Task: estimate the PBEsol result for monoclinic Co4PdNi2 (Cm).
Answer: unit cell volume 155.6 Å³ and number of formula units Z 2

Q: What does PBEsol give for rhombohedral Ga2AlInO6 (R3)?
A: The unit cell volume (hexagonal axes) is 302.4 Å³ and the number of atoms in the cell is 30.

Task: estimate the PET-MAD-S 1.6 (machine-learned potential) result for AlCu (Imma).
Answer: cell volume (16 atoms) 212.6 Å³

Task: estimate the PBE+D3(BJ) result for monoclinic ZrNbMo4S12 (Cm).
Answer: volume of the unit cell 640.6 Å³ and number of formula units Z 2